| Crystal | Symmetry | Case | Functional | Result | measured |
|---|---|---|---|---|---|
| Ca3Zn4In2(20-1) surface | #12 | Zn-terminated, with Zn beneath and, on the other side, Ca-terminated, with Zn beneath | r2SCAN meta-GGA | mean surface energy 0.89 J/m²; mean tensile surface stress averaged over directions 0.3 N/m | - |
| Ca2PdPtSn4(100) surface | #38 | Sn-terminated, with CaPt beneath and, on the other side, Sn-terminated, with CaPd beneath | r2SCAN meta-GGA | mean surface energy 0.77 J/m²; mean tensile surface stress averaged over directions 1.6 N/m | - |
| CuMnCrO4 | Imma | (001) surface, ending in 2 O over 2 Cr and, on the other side, ending in Cu over Mn2O4 | r2SCAN meta-GGA | mean surface energy 1.20 J/m²; mean tensile surface stress averaged over directions -0.9 N/m | - |
| SrGa3(BO3)4(10-11) surface | #155 | terminated by a half layer of O, with O and Ga beneath and, on the other side, terminated by a half layer of O, with O, O and B beneath | r2SCAN meta-GGA | mean surface energy 0.53 J/m²; mean tensile surface stress averaged over directions 1.4 N/m | - |
| Y4PTe3(010) surface | #65 | Y-terminated, with 2 Te beneath and, on the other side, Y2PTe-terminated, with Y beneath | r2SCAN+rVV10 | mean surface energy 0.69 J/m²; mean tensile surface stress averaged over directions 1.5 N/m | - |
| ScPd2Zn3(0001) surface | #191 | ScPd2-terminated, with 3 Zn beneath and, on the other side, terminated by 3 Zn, with ScPd2 beneath | r2SCAN meta-GGA | mean surface energy 1.44 J/m²; mean tensile surface stress averaged over directions 1.1 N/m | - |
| K2NiF4-type Ba2RuO4 | I4/mmm | (101) surface, ending in half a plane of Ba over O | r2SCAN meta-GGA | mean surface energy 1.04 J/m²; mean tensile surface stress averaged over directions 1.0 N/m | - |
| Mn3V(PO4)6(01-12) surface | #146 | terminated by a half layer of O, with O beneath | r2SCAN meta-GGA | mean surface energy 0.64 J/m²; mean tensile surface stress averaged over directions 0.9 N/m | - |
| Sc2PtCuGa4(100) surface | #38 | Ga-terminated, with ScCu beneath and, on the other side, Ga-terminated, with ScPt beneath | r2SCAN meta-GGA | mean surface energy 1.68 J/m²; mean tensile surface stress averaged over directions 1.8 N/m | - |
| Mn3GeC(001) surface | #140 | MnGe-terminated, with Mn2C beneath and, on the other side, Mn2C-terminated, with MnGe beneath | r2SCAN meta-GGA | mean surface energy 1.57 J/m²; mean tensile surface stress averaged over directions 0.1 N/m | - |
| 51R-silicon carbide(01-12) surface | #160 | terminated by a half layer of Si2C2, with Si2C2 and Si3C3 beneath | r2SCAN meta-GGA | mean surface energy 3.33 J/m²; mean tensile surface stress averaged over directions -0.2 N/m | SiC (hexagonal, P63mc): mean surface energy 3 J/m² |
| Sr6Al7O16(110) surface | #220 | terminated by a half layer of O, with Sr, AlO, SrO (out of SrO2) and O beneath and, on the other side, terminated by O (out of SrO2), with a half layer of O and Sr2Al beneath | r2SCAN meta-GGA | mean surface energy 1.20 J/m²; mean tensile surface stress averaged over directions 0.4 N/m | - |
| Sr2InAl3(001) surface | #8 | Sr-terminated, with Al beneath and, on the other side, Sr-terminated, with In beneath | r2SCAN meta-GGA | mean surface energy 0.60 J/m²; mean tensile surface stress averaged over directions 0.8 N/m | - |
| HgCdTe2(10-12) surface | #156 | terminated by a half layer of Cd, with Te beneath | r2SCAN+rVV10 | mean surface energy 0.39 J/m²; filled surface states above valence top 0.20 eV; mean tensile surface stress averaged over directions 0.3 N/m | - |
| MgZrZnGa(001) surface | #47 | MgZn-terminated, with ZrGa beneath and, on the other side, ZrGa-terminated, with MgZn beneath | r2SCAN meta-GGA | mean surface energy 1.34 J/m²; mean tensile surface stress averaged over directions 1.8 N/m | - |
| YAg | Pm-3m | (100) surface, ending in Ag over Y and, on the other side, ending in Y over Ag | r2SCAN meta-GGA | mean surface energy 1.28 J/m²; mean tensile surface stress averaged over directions 0.7 N/m | - |
| Sc3Se(001) surface | #63 | ScSe-terminated, with Sc beneath and, on the other side, Sc-terminated, with Sc beneath | r2SCAN meta-GGA | mean surface energy 1.17 J/m²; mean tensile surface stress averaged over directions 0.9 N/m | - |
| PrCuIn | P-62m | (0001) surface, ending in Pr3Cu over Cu2In3 and, on the other side, ending in Cu2In3 over Pr3Cu | r2SCAN meta-GGA | mean surface energy 1.23 J/m²; mean tensile surface stress averaged over directions 0.8 N/m | - |
| Sc2CuAl(001) surface | #123 | Sc-terminated, with Cu beneath and, on the other side, Al-terminated, with Sc beneath | r2SCAN meta-GGA | mean surface energy 1.73 J/m²; mean tensile surface stress averaged over directions 1.2 N/m | - |
| SrCaSeS(10-14) surface | #160 | SrCaSeS-terminated, with SrCaSeS beneath | r2SCAN+rVV10 | mean surface energy 0.56 J/m²; mean tensile surface stress averaged over directions 0.9 N/m | - |
| Ag4Cu3F10(001) surface | #139 | CuF2-terminated, with AgF, CuF2 and Ag beneath and, on the other side, AgF-terminated, with CuF2 and Ag beneath | r2SCAN meta-GGA | mean surface energy 0.45 J/m²; mean tensile surface stress averaged over directions 1.1 N/m | - |
| Sr2Zn4AlSi3(100) surface | #115 | SrZn2AlSi-terminated, with SrZn2Si2 beneath and, on the other side, SrZn2Si2-terminated, with SrZn2AlSi beneath | r2SCAN meta-GGA | mean surface energy 0.91 J/m²; mean tensile surface stress averaged over directions 1.5 N/m | - |
| UPdSn(0001) surface | #194 | PdSn-terminated, with U beneath and, on the other side, U-terminated, with PdSn beneath | r2SCAN meta-GGA | mean surface energy 1.29 J/m²; mean tensile surface stress averaged over directions 1.6 N/m | - |
| Ti4InN(021) surface | #63 | terminated by a half layer of Ti, with In beneath and, on the other side, terminated by a half layer of Ti, with Ti and TiN beneath | r2SCAN meta-GGA | mean surface energy 1.84 J/m²; mean tensile surface stress averaged over directions 2.2 N/m | - |